Calculated properties

K3Tb2DyO6 [C2/m]
functional: DFT (r2SCAN)
unit cell volume (24 atoms): 387.6 Å³
volume per atom: 16.15 Å³

CuAlSe2 (copper aluminum diselenide) [P42/m]
functional: DFT (r2SCAN)
volume of the conventional unit cell (Z = 2): 211.2 Å³

InP (indium phosphide)
functional: DFT (LDA)
cell volume: 198.5 Å³
number of formula units Z: 4

K4LiSn2N3 [I4/mmm]
functional: DFT (r2SCAN)
volume of the unit cell (20 atoms): 548.2 Å³

NbMoTi2O8 [C222]
functional: PET-OMat-S (machine-learned potential)
volume of the conventional unit cell (Z = 2): 309.4 Å³
volume per atom: 12.89 Å³

ZrV2S4 [Cm]
functional: DFT (r2SCAN)
cell volume V (14 atoms): 258.9 Å³
volume per atom: 18.49 Å³

Co3PdSi8 [C2/m]
functional: PET-OMat-S (machine-learned potential)
unit-cell volume (Z = 2): 325.7 Å³

tetragonal barium titanate
functional: SCAN
unit cell volume (Z = 1): 64.97 Å³

IrPtSi2 [Pmc21]
functional: PET-OMat-S (machine-learned potential)
unit cell volume: 119.2 Å³
number of formula units Z: 2

GaRuNbO6 [P-1]
functional: DFT (r2SCAN)
unit-cell volume: 773.3 Å³
number of formula units Z: 8
volume per atom: 10.74 Å³

Ti3O [R-3c]
functional: PBEsol+U
unit-cell volume (hexagonal axes, 24 atoms): 341.5 Å³
volume per atom: 14.23 Å³

zinc-blende beryllium selenide
functional: r2SCAN+D3
unit-cell volume: 135.2 Å³
number of atoms in the cell: 8

Hf3SnSi [Cmmm]
functional: PET-OMat-S (machine-learned potential)
unit cell volume (Z = 4): 404.6 Å³

LaLuP2 [R-3m]
functional: MACE-MPA-0 (machine-learned potential)
volume of the unit cell (hexagonal axes, Z = 3): 289.5 Å³
volume per atom: 24.13 Å³

Ti3BN [P21/m]
functional: DFT (r2SCAN)
unit cell volume (Z = 2): 116.7 Å³

Zr5AlC2 [P-6m2]
functional: vdW-DF2
volume of the unit cell (8 atoms): 151.6 Å³

α-calcium
functional: DFT-PBE
unit cell volume (4 atoms): 168.8 Å³

HfB2O5 [C2/c]
functional: DFT (r2SCAN)
unit cell volume (64 atoms): 665.0 Å³

LiAgTiO3 [R3c]
functional: hybrid DFT (HSE06)
volume of the unit cell (hexagonal axes, 36 atoms): 396.0 Å³

Cs2NaNpBr6 [Fm-3m]
functional: r2SCAN+rVV10
volume of the conventional unit cell (40 atoms): 1477 Å³
volume per atom: 36.93 Å³

PbGe(BO3)2 [R-3]
functional: DFT-PBEsol
volume of the unit cell (hexagonal axes, Z = 3): 330.9 Å³

SrLaAu2Sb2 [P-3m1]
functional: DFT-PBEsol
volume of the unit cell (Z = 1): 160.7 Å³
volume per atom: 26.78 Å³

PdGeS [Pca21]
functional: DFT (r2SCAN)
unit-cell volume: 207.1 Å³
number of atoms in the cell: 12
volume per atom: 17.26 Å³

hcp silver [P63/mmc]
functional: PET-OMat-S (machine-learned potential)
conventional cell volume: 35.70 Å³
number of atoms in the cell: 2

GaAlSiO5 [P-1]
functional: DFT (r2SCAN)
unit cell volume (Z = 4): 307.5 Å³
volume per atom: 9.610 Å³

ScGaN2 [Pmc21]
functional: DFT (LDA)
conventional cell volume: 99.35 Å³
number of atoms in the cell: 8

VCd3Ga3 [R-3m]
functional: DFT-PBEsol
unit cell volume (hexagonal axes): 385.8 Å³
number of formula units Z: 3
volume per atom: 18.37 Å³

Ti4AlC2Se [P-6m2]
functional: PET-OMAD-S (machine-learned potential)
volume of the conventional unit cell (8 atoms): 106.9 Å³
volume per atom: 13.36 Å³

Nb2PtSi2 [Immm]
functional: HISS
volume of the unit cell: 149.9 Å³
number of atoms in the cell: 10

TiAg [P4/nmm]
functional: DFT (r2SCAN)
volume of the unit cell: 138.2 Å³
number of formula units Z: 4

AuO4I [I-42m]
functional: DFT (LDA)
remark: doubtful: it relaxed to a cell whose proportions differ from the given one's by over 8%
unit cell volume (Z = 2): 175.8 Å³

BeMg2O3 [Imm2]
functional: hybrid DFT (HSE06)
conventional cell volume (Z = 2): 120.0 Å³